Simulation summary

With r²SCAN, we obtain for Hf2CBi (P63/mmc) a ρ_calc of 13.23 g/cm3, a mean distance to the closest neighbouring atom of 2.501 Å, a unit-cell edge length a of 3.443 Å, a length of lattice vector c of 14.14 Å and an average of the 6 shortest interatomic distances from the Bi site of 3.093 Å.
Calculations on Cl substituting for N (4-fold site) in SrHf2N3 (C2/m) (1 in 15) with SG4 yield a density of states within about 0.4 eV of the Fermi energy of 0.251 states/eV per atom.
With r2SCAN+U, we obtain for NiPdV2O8 (P-3m1) a gravimetric heat capacity at constant volume (298 K) of 0.553 J/g·K.
With r²SCAN, we obtain for Ca2Zn6Ga (P-3m1) a shortest Zn–Zn bond length of 2.55 Å, a NN Zn–Ga separation of 2.69 Å and a NN Ca–Zn separation of 3.08 Å.